Q: What does r2SCAN with spin–orbit coupling give for holes in half-Heusler HfRhSb (space group F-43m) (remark: The undoped crystal's own electrons and holes change the coefficient by 10 μV/K or more up to 10¹⁸ per cm³ at 900 K, and the second set's often at heavier doping and lower temperature too. Those values hang on the gap, and on giving electrons and holes the same relaxation time. HSE06 gives these bands a gap of 1.44 eV)?
A: The thermoelectric power (TEP) at 600 K with doping of 1e+18 per cubic centimetre is 642 uV/K, the thermoelectric power (TEP) at 600 K with doping of 1e+19 per cubic centimetre is 444 uV/K, the thermoelectric power (TEP) at 600 K with doping of 1e+20 per cubic centimetre is 252 uV/K and the thermoelectric power (TEP) at 600 K with doping of 1e+21 per cubic centimetre is 92 uV/K.

Q: What does r2SCAN with spin–orbit coupling give for holes in the valence band of La4N2Te2Se (space group C2/m) (remark: The undoped crystal's own electrons and holes change the coefficient by 10 μV/K or more up to 10¹⁸ per cm³ at 900 K, and the second set's often at heavier doping and lower temperature too. Those values hang on the gap, and on giving electrons and holes the same relaxation time. r2SCAN usually makes a gap too narrow. HSE06 gives these bands a gap of 1.21 eV)?
A: The thermoelectric power (TEP) at 600 K with doping of 1e+18 per cubic centimetre is 587 uV/K, the thermoelectric power (TEP) at 600 K with doping of 1e+19 per cubic centimetre is 392 uV/K, the thermoelectric power (TEP) at 600 K with doping of 1e+20 per cubic centimetre is 211 uV/K and the thermoelectric power (TEP) at 600 K with doping of 1e+21 per cubic centimetre is 80 uV/K.

Q: What does r2SCAN with spin–orbit coupling give for holes in the valence band of SrCaP2 (space group P-62m) (remark: The undoped crystal's own electrons and holes change the coefficient by 10 μV/K or more up to 10¹⁹ per cm³ at 900 K, and the second set's often at heavier doping and lower temperature too. Those values hang on the gap, and on giving electrons and holes the same relaxation time. r2SCAN usually makes a gap too narrow. HSE06 gives these bands a gap of 1.11 eV)?
A: The thermoelectric power (TEP) at 600 K with doping of 1e+18 per cubic centimetre is 567 uV/K, the thermoelectric power (TEP) at 600 K with doping of 1e+19 per cubic centimetre is 379 uV/K, the thermoelectric power (TEP) at 600 K with doping of 1e+20 per cubic centimetre is 194 uV/K and the thermoelectric power (TEP) at 600 K with doping of 1e+21 per cubic centimetre is 63 uV/K.

Task: estimate the r2SCAN with spin–orbit coupling result for holes in the valence band of Cu2ZnSiSe3S (space group Cm) (remark: The undoped crystal's own electrons and holes change the coefficient by 10 μV/K or more up to 10¹⁸ per cm³ at 900 K, and the second set's often at heavier doping and lower temperature too. Those values hang on the gap, and on giving electrons and holes the same relaxation time. r2SCAN usually makes a gap too narrow. HSE06 gives these bands a gap of 1.75 eV).
Answer: thermoelectric power (TEP) at 600 K with doping of 1e+18 per cubic centimetre 672 uV/K, thermoelectric power (TEP) at 600 K with doping of 1e+19 per cubic centimetre 475 uV/K, thermoelectric power (TEP) at 600 K with doping of 1e+20 per cubic centimetre 287 uV/K and thermoelectric power (TEP) at 600 K with doping of 1e+21 per cubic centimetre 144 uV/K

Task: estimate the HSE06 with spin–orbit coupling result for electron transport in IrAsS4 (space group C2/m).
Answer: thermoelectric power (TEP) at 600 K with doping of 1e+18 per cubic centimetre -446 uV/K, thermoelectric power (TEP) at 600 K with doping of 1e+19 per cubic centimetre -253 uV/K and thermoelectric power (TEP) at 600 K with doping of 1e+20 per cubic centimetre -100 uV/K

Task: estimate the r2SCAN with spin–orbit coupling result for electrons in α-ZrI2 (space group P21/m) (remark: The undoped crystal's own electrons and holes change the coefficient by 10 μV/K or more up to 10¹⁸ per cm³ at 300 K, up to 10²⁰ at 600 K and up to 10²⁰ at 900 K, and the second set's often at heavier doping and lower temperature too. Those values hang on the gap, and on giving electrons and holes the same relaxation time. r2SCAN usually makes a gap too narrow).
Answer: thermoelectric power (TEP) at 600 K with doping of 1e+18 per cubic centimetre -47 uV/K, thermoelectric power (TEP) at 600 K with doping of 1e+19 per cubic centimetre -145 uV/K, thermoelectric power (TEP) at 600 K with doping of 1e+20 per cubic centimetre -296 uV/K and thermoelectric power (TEP) at 600 K with doping of 1e+21 per cubic centimetre -129 uV/K

Task: estimate the HSE06 with spin–orbit coupling result for electron transport in Ba2Mg3H10 (space group C2/m).
Answer: thermoelectric power (TEP) at 600 K with doping of 1e+18 per cubic centimetre -562 uV/K, thermoelectric power (TEP) at 600 K with doping of 1e+19 per cubic centimetre -366 uV/K, thermoelectric power (TEP) at 600 K with doping of 1e+20 per cubic centimetre -184 uV/K and thermoelectric power (TEP) at 600 K with doping of 1e+21 per cubic centimetre -55 uV/K

Task: estimate the HSE06 with spin–orbit coupling result for electrons in Sr2Mg2P3 (space group C2/m).
Answer: thermoelectric power (TEP) at 600 K with doping of 1e+18 per cubic centimetre -584 uV/K, thermoelectric power (TEP) at 600 K with doping of 1e+19 per cubic centimetre -387 uV/K, thermoelectric power (TEP) at 600 K with doping of 1e+20 per cubic centimetre -197 uV/K and thermoelectric power (TEP) at 600 K with doping of 1e+21 per cubic centimetre -32 uV/K

Task: estimate the hybrid DFT (HSE06) result for electrons in NdNbO4 (space group C2/c).
Answer: thermoelectric power (TEP) at 600 K with doping of 1e+18 per cubic centimetre -707 uV/K, thermoelectric power (TEP) at 600 K with doping of 1e+19 per cubic centimetre -510 uV/K, thermoelectric power (TEP) at 600 K with doping of 1e+20 per cubic centimetre -319 uV/K and thermoelectric power (TEP) at 600 K with doping of 1e+21 per cubic centimetre -154 uV/K

Task: estimate the r2SCAN with spin–orbit coupling result for electron transport in PrPt2 (space group Fd-3m) (remark: The undoped crystal's own electrons and holes change the coefficient by 10 μV/K or more up to 10²¹ per cm³ at 300 K, up to 10²¹ at 600 K and up to 10²¹ at 900 K, and the second set's often at heavier doping and lower temperature too. Those values, of which some even have their sign reversed, hang on the overlap, and on giving electrons and holes the same relaxation time).
Answer: thermoelectric power (TEP) at 600 K with doping of 1e+18 per cubic centimetre 33 uV/K, thermoelectric power (TEP) at 600 K with doping of 1e+19 per cubic centimetre 33 uV/K, thermoelectric power (TEP) at 600 K with doping of 1e+20 per cubic centimetre 33 uV/K and thermoelectric power (TEP) at 600 K with doping of 1e+21 per cubic centimetre 27 uV/K

Q: What does r2SCAN with spin–orbit coupling give for holes in the valence band of PdPS (space group Pbcn) (remark: The undoped crystal's own electrons and holes change the coefficient by 10 μV/K or more up to 10¹⁹ per cm³ at 900 K, and the second set's often at heavier doping and lower temperature too. Those values, of which some even have their sign reversed, hang on the gap, and on giving electrons and holes the same relaxation time. r2SCAN usually makes a gap too narrow. HSE06 gives these bands a gap of 1.80 eV)?
A: The thermoelectric power (TEP) at 600 K with doping of 1e+18 per cubic centimetre is 765 uV/K, the thermoelectric power (TEP) at 600 K with doping of 1e+19 per cubic centimetre is 570 uV/K, the thermoelectric power (TEP) at 600 K with doping of 1e+20 per cubic centimetre is 371 uV/K and the thermoelectric power (TEP) at 600 K with doping of 1e+21 per cubic centimetre is 169 uV/K.

Q: What does r2SCAN with spin–orbit coupling give for holes in YP5 (space group P21/m) (remark: The undoped crystal's own electrons and holes change the coefficient by 10 μV/K or more up to 10¹⁹ per cm³ at 600 K and up to 10²⁰ at 900 K, and the second set's often at heavier doping and lower temperature too. Those values, of which some even have their sign reversed, hang on the gap, and on giving electrons and holes the same relaxation time. r2SCAN usually makes a gap too narrow. HSE06 gives these bands a gap of 0.70 eV)?
A: The thermoelectric power (TEP) at 600 K with doping of 1e+19 per cubic centimetre is 318 uV/K, the thermoelectric power (TEP) at 600 K with doping of 1e+20 per cubic centimetre is 199 uV/K and the thermoelectric power (TEP) at 600 K with doping of 1e+21 per cubic centimetre is 93 uV/K.

Q: What does r2SCAN with spin–orbit coupling give for holes in the valence band of In3AlF6 (space group Fmmm) (remark: The undoped crystal's own electrons and holes change the coefficient by 10 μV/K or more up to 10¹⁸ per cm³ at 900 K, and the second set's often at heavier doping and lower temperature too. Those values hang on the gap, and on giving electrons and holes the same relaxation time. r2SCAN usually makes a gap too narrow. HSE06 gives these bands a gap of 1.75 eV)?
A: The thermoelectric power (TEP) at 600 K with doping of 1e+18 per cubic centimetre is 627 uV/K, the thermoelectric power (TEP) at 600 K with doping of 1e+19 per cubic centimetre is 429 uV/K, the thermoelectric power (TEP) at 600 K with doping of 1e+20 per cubic centimetre is 234 uV/K and the thermoelectric power (TEP) at 600 K with doping of 1e+21 per cubic centimetre is 76 uV/K.

Q: What does r2SCAN with spin–orbit coupling give for electron transport in Sr2CaBN3 (space group P4/mmm)?
A: The thermoelectric power (TEP) at 600 K with doping of 1e+18 per cubic centimetre is -453 uV/K, the thermoelectric power (TEP) at 600 K with doping of 1e+19 per cubic centimetre is -259 uV/K and the thermoelectric power (TEP) at 600 K with doping of 1e+20 per cubic centimetre is -100 uV/K.

Q: What does r2SCAN with spin–orbit coupling give for electron transport in Ba3MoO6 (space group R-3)?
A: The thermoelectric power (TEP) at 600 K with doping of 1e+18 per cubic centimetre is -711 uV/K, the thermoelectric power (TEP) at 600 K with doping of 1e+19 per cubic centimetre is -513 uV/K, the thermoelectric power (TEP) at 600 K with doping of 1e+20 per cubic centimetre is -316 uV/K and the thermoelectric power (TEP) at 600 K with doping of 1e+21 per cubic centimetre is -130 uV/K.

Task: estimate the HSE06 with spin–orbit coupling result for electron transport in Ba4P2O (space group Cmce).
Answer: thermoelectric power (TEP) at 600 K with doping of 1e+18 per cubic centimetre -505 uV/K, thermoelectric power (TEP) at 600 K with doping of 1e+19 per cubic centimetre -308 uV/K, thermoelectric power (TEP) at 600 K with doping of 1e+20 per cubic centimetre -131 uV/K and thermoelectric power (TEP) at 600 K with doping of 1e+21 per cubic centimetre -50 uV/K

Task: estimate the r2SCAN with spin–orbit coupling result for electron transport in SiAs2Te4 (space group R-3m) (remark: The undoped crystal's own electrons and holes change the coefficient by 10 μV/K or more up to 10²⁰ per cm³ at 300 K, up to 10²⁰ at 600 K and up to 10²¹ at 900 K, and the second set's often at heavier doping and lower temperature too. Those values hang on the overlap, and on giving electrons and holes the same relaxation time. r2SCAN can close a real gap. HSE06 gives these bands a gap of 0.02 eV).
Answer: thermoelectric power (TEP) at 600 K with doping of 1e+19 per cubic centimetre -12 uV/K, thermoelectric power (TEP) at 600 K with doping of 1e+20 per cubic centimetre -74 uV/K and thermoelectric power (TEP) at 600 K with doping of 1e+21 per cubic centimetre -105 uV/K

Q: What does r2SCAN with spin–orbit coupling give for electrons in SrLa2S2F4 (space group I4/mmm)?
A: The thermoelectric power (TEP) at 600 K with doping of 1e+18 per cubic centimetre is -549 uV/K, the thermoelectric power (TEP) at 600 K with doping of 1e+19 per cubic centimetre is -351 uV/K and the thermoelectric power (TEP) at 600 K with doping of 1e+20 per cubic centimetre is -162 uV/K.

Q: What does HSE06 with spin–orbit coupling give for electron transport in MgSb2F12 (space group P-1)?
A: The thermoelectric power (TEP) at 600 K with doping of 1e+18 per cubic centimetre is -550 uV/K, the thermoelectric power (TEP) at 600 K with doping of 1e+19 per cubic centimetre is -354 uV/K, the thermoelectric power (TEP) at 600 K with doping of 1e+20 per cubic centimetre is -169 uV/K and the thermoelectric power (TEP) at 600 K with doping of 1e+21 per cubic centimetre is -45 uV/K.

Task: estimate the HSE06 with spin–orbit coupling result for electron transport in MgZnSi2As4 (space group I-4).
Answer: thermoelectric power (TEP) at 600 K with doping of 1e+18 per cubic centimetre -525 uV/K, thermoelectric power (TEP) at 600 K with doping of 1e+19 per cubic centimetre -335 uV/K, thermoelectric power (TEP) at 600 K with doping of 1e+20 per cubic centimetre -191 uV/K and thermoelectric power (TEP) at 600 K with doping of 1e+21 per cubic centimetre -77 uV/K

Task: estimate the r2SCAN with spin–orbit coupling result for electrons in C14H6AgN7O3 (space group Cm) (remark: The undoped crystal's own electrons and holes change the coefficient by 10 μV/K or more up to 10¹⁸ per cm³ at 900 K, and the second set's often at heavier doping and lower temperature too. Those values hang on the gap, and on giving electrons and holes the same relaxation time. r2SCAN usually makes a gap too narrow. HSE06 gives these bands a gap of 2.79 eV).
Answer: thermoelectric power (TEP) at 600 K with doping of 1e+18 per cubic centimetre -763 uV/K, thermoelectric power (TEP) at 600 K with doping of 1e+19 per cubic centimetre -564 uV/K, thermoelectric power (TEP) at 600 K with doping of 1e+20 per cubic centimetre -366 uV/K and thermoelectric power (TEP) at 600 K with doping of 1e+21 per cubic centimetre -165 uV/K

Task: estimate the HSE06 with spin–orbit coupling result for holes in the valence band of Na8SnSi6O18 (space group R-3m) (remark: The holes are so heavy that they may hop rather than move in bands, which the calculation assumes).
Answer: thermoelectric power (TEP) at 600 K with doping of 1e+18 per cubic centimetre 851 uV/K, thermoelectric power (TEP) at 600 K with doping of 1e+19 per cubic centimetre 653 uV/K, thermoelectric power (TEP) at 600 K with doping of 1e+20 per cubic centimetre 454 uV/K and thermoelectric power (TEP) at 600 K with doping of 1e+21 per cubic centimetre 256 uV/K

Q: What does r2SCAN with spin–orbit coupling give for electron transport in BaAg2SnSeS3 (space group P1) (remark: The undoped crystal's own electrons and holes change the coefficient by 10 μV/K or more up to 10¹⁸ per cm³ at 900 K, and the second set's often at heavier doping and lower temperature too. Those values hang on the gap, and on giving electrons and holes the same relaxation time. r2SCAN usually makes a gap too narrow. HSE06 gives these bands a gap of 1.21 eV)?
A: The thermoelectric power (TEP) at 600 K with doping of 1e+18 per cubic centimetre is -436 uV/K, the thermoelectric power (TEP) at 600 K with doping of 1e+19 per cubic centimetre is -245 uV/K and the thermoelectric power (TEP) at 600 K with doping of 1e+20 per cubic centimetre is -90 uV/K.

Task: estimate the HSE06 with spin–orbit coupling result for holes in the valence band of orthorhombic Ag2SO4 (space group Fddd).
Answer: thermoelectric power (TEP) at 600 K with doping of 1e+18 per cubic centimetre 766 uV/K, thermoelectric power (TEP) at 600 K with doping of 1e+19 per cubic centimetre 568 uV/K, thermoelectric power (TEP) at 600 K with doping of 1e+20 per cubic centimetre 370 uV/K and thermoelectric power (TEP) at 600 K with doping of 1e+21 per cubic centimetre 178 uV/K